Simulation summary

Compound; Symmetry; Case; Method; Remark; Result; observed
α-cristobalite GeO₂; P4₁2₁2; -; DFT (r2SCAN); -; "elastic shear modulus 25.7 GPa; E 54.3 GPa; lateral contraction ratio ν 0.06; ρ_calc 3.94 g/cm³; modulus of hydrostatic compression 20.5 GPa; A^U 1.6"; "GeO2 (amorphous): Poisson's ratio = 0.209 (298 K); GeO2 (amorphous, glass): Young's modulus = 43.3 GPa; GeO2 (phase not stated): density = 4.25 g/cm³; GeO2 (rutile, P42/mnm): shear modulus = 150.9 GPa (293 K, Hill average of single-crystal elastic constants, ultrasonic pulse), bulk modulus = 258.85 GPa (293 K, adiabatic, Hill average of single-crystal constants, ultrasonic pulse)"
Ca2AuGa7; P-4m2; -; DFT (r2SCAN); -; "volume-normalised absorption cross-section of a small spherical particle in water over 400–700 nm 11 μm²/μm³; volume-normalised absorption cross-section of a small spherical particle in water over 700–1350 nm 5.1 μm²/μm³"; -
Co₂CrMn₅; I4/mmm; -; r2SCAN + spin-orbit coupling; -; "magnetic anisotropy constant K 0.74 MJ/m³; MAE 0.059 meV per magnetic atom; anisotropy field 1.8 T; magnetic hardness parameter 0.92; theoretical maximum energy product 219 kJ/m³; spin-only saturation magnetization μ₀M_s 1.05 T"; -
Ba₂O₆UZn; Fm-3m; -; HSEsol; -; cell volume per atom 14.3 Å3/atom; -
DyPS₄; I4₁/acd; Dyᵢ defect; hybrid DFT (HSE06); 4f levels left out; "charge-state transition level (3+/+) referenced to the VBM 1.84 eV; charge-state transition level (3+/+) under the CBM 1.37 eV"; -
C17H12ClNO5; P-1; -; r2SCAN+rVV10; -; "energy above the hull (EAH) 265 meV per atom; E_coh 5.25 eV atom⁻¹; ρ_calc 1.59 g/cm³"; -
Mg₂Ni₃Si₂; Pmma; -; DFT (r2SCAN); metallic, and in good metals electrons carry most of the heat; "K/μ 1.55; longitudinal sound velocity vL 6.02 km/s; transverse acoustic velocity 3.54 km/s; average speed of sound 3.93 km/s; ΘD 484 K; κph,min 1.2 W m-1 K-1"; -
InNb₂Ti₂; C2/m; -; DFT (r2SCAN); -; "lightness (L*) 80; a* value 0.00; CIELAB yellow-blue coordinate b* 1; C* (CIELAB color) 1"; -
In2BrCl; P4/mmm; 1 + 1 superlattice; HISS; -; electron effective mass m* 0.33 m_0; -
Co₆Ga₆Hf; Immm; -; DFT (r2SCAN); -; "EFG Vzz (Hf) -7.16 ×10²¹ V/m²; EFG asymmetry (Hf) 0.50; modulus of the hafnium nuclear quadrupole coupling e²Qq/h 583 MHz; highest ν_NQR(Hf) 122 MHz"; -
I₂Si; R-3m; -; DFT (r2SCAN); -; clamped-ion permittivity ε∞ computed with the r2SCAN functional 7.70; -
CaLa₂Zn; P4/mmm; -; hybrid DFT (HSE06); -; lowest optical phonon frequency at Γ (imaginary shown as negative) 78.15 cm^-1; -